formula & method & undoped conductivity over relaxation time (a, 900 K) [×10¹⁸ per Ω m s] & undoped conductivity over relaxation time (c, 900 K) [×10¹⁸ per Ω m s] \\
\hline
CuAu-ordered AlGaAs$_{2}$ & r2SCAN+SOC & 0.0016 & 0.0014 \\